DFT results

crystal & space group & theory & remark & total magnetic moment per formula unit [μB] \\
\hline
Sr2NaAsO4 & Pmn21, #31 & r²SCAN & - & 0.00 \\
Mg$_{4}$Se$_{3}$Te & R3m, no. 160 & r²SCAN & - & 0.00 \\
Co$_{6}$FeNi & Cmmm, no. 65 & r²SCAN & another spin order may be lower & 14.58 \\
reidite-type hafnium(IV) silicate & - & r²SCAN & - & 0.00 \\
Co$_{2}$HfMoSi$_{2}$ & Pmn2$_{1}$, no. 31 & r2SCAN+rVV10 & - & 0.00 \\
Bi$_{2}$Br$_{2}$W & I4/mmm, no. 139 & GGA-PBE & - & 0.00 \\
F$_{4}$LiTl & I4$_{1}$/a, no. 88 & r2SCAN+rVV10 & - & 0.00 \\
CoCu$_{10}$Pt & C2/m, no. 12 & r2SCAN+rVV10 & another spin order may be lower & 1.79 \\